First-principles data

K8I3BrCl4 (R-3m); r²SCAN+rVV10; d_NN(K–Cl) 3.15 angstrom; d_NN(K–Br) 3.34 angstrom; d_NN(K–I) 3.42 angstrom
Zr-Ag-Ga compound Zr2AgGa3 (No. 8); r2SCAN meta-GGA; d_NN(Ag–Ga) 2.51 angstrom; Ga–Ga nearest-neighbor distance 2.51 angstrom; d_NN(Zr–Ga) 2.87 angstrom